Calculated properties

[a learned potential (on structures that it relaxed and DFT didn't)] D019 GdAl3, ion: Al, by: vacancy, directions: 1: diffusion barrier of aluminum vacancies along the easiest route, computed with a machine-learning force field (MLFF) = 0.78 eV